Computed values

[PBEsol+DMFT] MgVH₆ (space group R3̄m, no. 166): electronic heat capacity coefficient γ = 19.240 mJ/(mol K²)
[PBEsol+DMFT] BaRhGe₃ (space group I4mm, no. 107): electronic heat capacity coefficient γ = 4.345 mJ/(mol K²)
[PBEsol+DMFT] Pb₂NbO₄ (space group I4/mmm, no. 139): electronic heat capacity coefficient γ = 9.044 mJ/(mol K²)
[PBEsol+DMFT] ZrVSi (space group P6̄2m, no. 189), at the lattice parameters of ZrTiSi: electronic heat capacity coefficient γ = 27.267 mJ/(mol K²)
[PBEsol+DMFT] Ta₂Co₃Al₃ (space group P4̄m2, no. 115): electronic heat capacity coefficient γ = 35.520 mJ/(mol K²)
[PBEsol+DMFT] RuZn₃ (space group I4/mmm, no. 139), (100) surface, t_film = 3.7 Å: electronic heat capacity coefficient γ = 11.104 mJ/(mol K²)
[PBEsol+DMFT] V₄NiGa (space group Cmmm, no. 65), (010) surface, t_film = 12.4 Å: electronic heat capacity coefficient γ = 24.174 mJ/(mol K²)
[PBEsol+DMFT] Cu3Co (space group R-3m): electronic heat capacity coefficient γ = 11.268 mJ/(mol K²)